DFT results

r2SCAN+rVV10 gives Pnma K2SO4(100) on F-43m ZnSe(110) an interfacial work of separation of 0.352 J/m2, a shortest nearest-neighbor distance across the interface of 2.00 Å and an interface dipole barrier of -1.70 eV.
r2SCAN+rVV10 gives Ru(0001) on YAlO3(100) (orthorhombic perovskite structure) (remark: this method failed a lab check: a work of adhesion's change between two substrates) an interfacial work of separation of 1.59 J/m2, a W<sub>ad</sub> (capped at 2γ_metal) of 1.59 J/m2 and a θ<sub>c</sub> of 121 degrees.
r2SCAN+rVV10 predicts that a W(100) (Pm-3n)/V<sub>3</sub>Sn(100) (Pm-3n) stack has an interfacial work of separation of 6.71 J/m2, a shortest nearest-neighbor distance across the interface of 2.48 Å and a contact potential difference of 1.43 eV.
r2SCAN+rVV10 gives an In(001) (I4/mmm)/PdSi(101) (Pnma) stack, fit 4 an interfacial work of separation of 1.83 J/m2, a shortest nearest-neighbor distance across the interface of 2.72 Å and a contact potential difference of -0.706 eV.
r2SCAN+rVV10 predicts that a LaAlO<sub>3</sub>(110) (Pm-3m)/CaMnO<sub>3</sub>(001) (Pnma) stack has an interfacial work of separation of 3.57 J/m2, a shortest nearest-neighbor distance across the interface of 1.88 Å and an interface dipole barrier of 0.35 eV.
r2SCAN+rVV10 predicts that MoSi<sub>2</sub>(110) (molybdenum disilicide structure) covered by Zn(0001) has an interfacial work of separation of 2.00 J/m2, a W<sub>ad</sub> (capped at 2γ_metal) of 1.15 J/m2, a θ<sub>c</sub> of 0 degrees and an interlayer distance at the interface of 2.37 Å.
r2SCAN+rVV10 gives a SrZrN<sub>2</sub>(10-14) (R-3m)/Ag<sub>2</sub>GeS<sub>3</sub>(100) (Cmc2<sub>1</sub>) stack an interfacial work of separation of 0.89 J/m2 and a shortest nearest-neighbor distance across the interface of 2.21 Å.
r2SCAN+rVV10 predicts that a Ti<sub>8</sub>Se<sub>3</sub>(20-1) (C2/m)/NbN(10-10) (P-6m2) stack has an interfacial work of separation of 4.15 J/m2, a shortest nearest-neighbor distance across the interface of 1.88 Å and a contact potential difference of -1.85 eV.
r2SCAN+rVV10 predicts that a Pd(110) (Fm-3m)/CrN(100) (Fm-3m) stack (remark: this method failed a lab check: work of separation) has an interfacial work of separation of 2.41 J/m2.
r2SCAN+rVV10 predicts that a CaSe(100) (Fm-3m)/LaSF(001) (P4/nmm) stack has an interfacial work of separation of 1.14 J/m2, a shortest nearest-neighbor distance across the interface of 2.73 Å and an interface dipole barrier of -1.15 eV.
r2SCAN+rVV10 gives a ScPd<sub>3</sub>(100) (Pm-3m)/MnAs(10-10) (P6<sub>3</sub>/mmc) stack an interfacial work of separation of 2.55 J/m2, a shortest nearest-neighbor distance across the interface of 2.38 Å and a contact potential difference of -0.148 eV.
r2SCAN+rVV10 predicts that Bi(0001) on MoSi2(101) (molybdenum disilicide structure) has an interfacial work of separation of 0.97 J/m2, a W<sub>ad</sub> (capped at 2γ_metal) of 0.62 J/m2, a θ<sub>c</sub> of 0 degrees and an interlayer distance at the interface of 2.10 Å.
r2SCAN+rVV10 gives an InSe(0001) (P6<sub>3</sub>/mmc)/SrSiO<sub>3</sub>(11-1) (C2/c) stack, fit 2 an interfacial work of separation of 0.258 J/m2, a shortest nearest-neighbor distance across the interface of 2.18 Å and an interface dipole barrier of 0.594 eV.
r2SCAN+rVV10 predicts that Fm-3m PbF2(110) on P-4m2 InGaAs2(100) [zincblende (110)] has an interfacial work of separation of 0.819 J/m2, a shortest nearest-neighbor distance across the interface of 1.90 Å and an interface dipole barrier of -1.45 eV.
r2SCAN+rVV10 gives a NdScO<sub>3</sub>(001) (Pnma)/TiS<sub>3</sub>(10-1) (P2<sub>1</sub>/m) stack an interfacial work of separation of 0.85 J/m2, a shortest nearest-neighbor distance across the interface of 1.81 Å and an interface dipole barrier of -1.07 eV.
r2SCAN+rVV10 predicts that ZnO(10−10) (wurtzite structure) covered by Ta(110) (remark: this method failed its lab check) has an interfacial work of separation of 2.95 J/m2, a W<sub>ad</sub> (capped at 2γ_metal) of 2.95 J/m2 and a θ<sub>c</sub> of 88 degrees.